First-principles data

| formula | space group | method | result |
|---|---|---|---|
| monoclinic AgMg3Ba | P21/m | r2SCAN | maximum ρλ over the transport axes 23.1 ×10⁻¹⁶ Ω m² |
| monoclinic IrIBr6 | C2/m | r2SCAN+rVV10 | maximum ρλ over the transport axes 101 ×10⁻¹⁶ Ω m² |
| tetragonal Pd5Mg2Sb2 | P4/mmm | r2SCAN | maximum ρλ over the transport axes 22.0 ×10⁻¹⁶ Ω m² |
| rhombohedral PdMn3S6 | R-3 | r2SCAN | maximum ρλ over the transport axes 189 ×10⁻¹⁶ Ω m² |
| hexagonal RuFe3Zr2 | P63/mmc | r2SCAN | maximum ρλ over the transport axes 27.0 ×10⁻¹⁶ Ω m²; spin polarization P of the electric current 11 % |
| orthorhombic Pd10LaBa | Pmmm | r2SCAN | maximum ρλ over the transport axes 21.3 ×10⁻¹⁶ Ω m² |
| Y3Pd2Zn | P4/mmm | r2SCAN | maximum ρλ over the transport axes 24.2 ×10⁻¹⁶ Ω m² |
| monoclinic IrNiCe2 | P21/m | r2SCAN | maximum ρλ over the transport axes 17.1 ×10⁻¹⁶ Ω m²; spin polarization P of the electric current -33 % |
| orthorhombic AlCu6Mg5 | Immm | r2SCAN | maximum ρλ over the transport axes 11.5 ×10⁻¹⁶ Ω m² |
| monoclinic Au4PtBa7 | Cm | r2SCAN | maximum ρλ over the transport axes 54.9 ×10⁻¹⁶ Ω m² |
| tetragonal SnLa5Se4 | I4/m | r2SCAN+rVV10 | maximum ρλ over the transport axes 22.6 ×10⁻¹⁶ Ω m² |
| monoclinic Zn2Au8Ca | C2/m | r2SCAN | maximum ρλ over the transport axes 22.4 ×10⁻¹⁶ Ω m² |
| orthorhombic Ag3NiLa2 | Pmm2 | r2SCAN | maximum ρλ over the transport axes 18.5 ×10⁻¹⁶ Ω m² |
| HfZrCTe | P63mc | r2SCAN | maximum ρλ over the transport axes 38.4 ×10⁻¹⁶ Ω m² |
| tetragonal Ga2Ni4Ca | P42/mnm | r2SCAN | maximum ρλ over the transport axes 20.2 ×10⁻¹⁶ Ω m² |
| monoclinic Rh4Nd4Ge3 | C2/c | r2SCAN | maximum ρλ over the transport axes 45.2 ×10⁻¹⁶ Ω m² |
| orthorhombic CuPd6Ni5 | Immm | r2SCAN | maximum ρλ over the transport axes 9.20 ×10⁻¹⁶ Ω m²; spin polarization P of the electric current 56 % |
| monoclinic GaNi6Sc2 | C2/m | r2SCAN | maximum ρλ over the transport axes 19.3 ×10⁻¹⁶ Ω m² |
| tetragonal ZnMoNb6 | I4/mmm | r2SCAN | maximum ρλ over the transport axes 10.7 ×10⁻¹⁶ Ω m² |
| Sc2Pd3Si4 | Cmce | r2SCAN | maximum ρλ over the transport axes 23.4 ×10⁻¹⁶ Ω m² |
| orthorhombic VMgB3 | Cmcm | r2SCAN | maximum ρλ over the transport axes 74.0 ×10⁻¹⁶ Ω m² |
| YCu8Ga4 | I4/mmm | r2SCAN | maximum ρλ over the transport axes 15.4 ×10⁻¹⁶ Ω m² |
| orthorhombic AuRhSr2 | Amm2 | r2SCAN | maximum ρλ over the transport axes 112 ×10⁻¹⁶ Ω m² |
| monoclinic Rh6Mo3V | P21/m | r2SCAN | maximum ρλ over the transport axes 24.6 ×10⁻¹⁶ Ω m²; spin polarization P of the electric current 16 % |